NbS₂Cl₂ (space group C2/m) by optB88-vdW => cell volume V (20 atoms) 437.8 Å³
SC16 GaAs by PET-MAD-S 1.6 (machine-learned potential) => conventional cell volume 338.2 Å³, number of formula units Z 8, volume per atom 21.13 Å³
Sr₂La₃Ge₃ (space group P6₃/mcm) by r2SCAN+rVV10 => unit-cell volume 496.8 Å³, number of formula units Z 2
ordered GaAs₀.₅Sb₀.₅ (space group P4̄m2) by optB88-vdW => volume of the conventional unit cell 92.17 Å³, number of atoms in the cell 4
C₆H₉N₃O₅ (space group P1̄) by r2SCAN+rVV10 => unit cell volume (46 atoms) 403.9 Å³
Pd₄TeSe₇ (space group P3m1) by DFT (r2SCAN) => cell volume 251.9 Å³, number of formula units Z 1
Ta₂CuPdAl₂ (space group C2/m) by SevenNet-l3i5 (machine-learned potential) => cell volume 183.8 Å³, number of atoms in the cell 12
HfZrSe2Te2 (space group Pm) by rVV10 => cell volume 346.3 Å³, number of formula units Z 2, volume per atom 28.86 Å³
AgIr₂Cu (space group P4/mmm) by PET-OMat-S (machine-learned potential) => unit-cell volume 58.70 Å³, number of formula units Z 1, volume per atom 14.67 Å³
InTaO₄ (space group Cmc2₁) by SevenNet-l3i5 (machine-learned potential) => cell volume V 329.7 Å³, number of formula units Z 4
K₅CsS₆ (space group Amm2) by DFT (PBE) => cell volume V 795.0 Å³, number of atoms in the cell 24
Au₃Ni₅ (space group I4̄m2) by HSE12s (remark: doubtful: the cell isn't fully relaxed) => cell volume V 233.5 Å³, number of formula units Z 2
Ba₂CdAs₂ (space group Cmc2₁) by DFT (r2SCAN) => conventional cell volume (Z = 4) 657.5 Å³, volume per atom 32.87 Å³
LiNO₃ (space group R3̄c) by DFT (PBE) => volume of the unit cell (hexagonal axes) 302.1 Å³, number of formula units Z 6, volume per atom 10.07 Å³
FePtPdNi5 (space group P4/mmm) by TM => cell volume (Z = 1) 94.34 Å³
IrCu₃H₆ (space group Im3̄m) by r2SCAN+rVV10 => unit cell volume (Z = 8) 904.8 Å³, volume per atom 11.31 Å³